First-principles data

1. As4 Si1 Te7 (#164): r²SCAN+D4 conventional cell volume (Z = 1) 330.2 Å³
2. Ag2 B2 S2 Se1 Te1 (#5): HSE06 volume of the conventional unit cell 296.1 Å³, number of atoms in the cell 16, volume per atom 18.51 Å³
3. Hg9 Te1 (#4): PBEsol cell volume (Z = 2) 516.8 Å³
4. Ag1 Ti3 (#194): SevenNet-l3i5 (machine-learned potential) (remark: doubtful: it relaxed to a cell whose proportions differ from the given one's by over 8%) cell volume V 136.7 Å³, number of atoms in the cell 8, volume per atom 17.09 Å³
5. Mg3 P4 Sb2 (#215): PBEsol volume of the unit cell 227.8 Å³, number of atoms in the cell 9
6. BaCa2PbS (P4/mmm): PBE cell volume (5 atoms) 176.5 Å³
7. In1 Sn2 Y1 (#139): r²SCAN cell volume (Z = 2) 203.4 Å³, volume per atom 25.42 Å³
8. InGa3N4 (Pm): r²SCAN cell volume (8 atoms) 98.86 Å³, volume per atom 12.36 Å³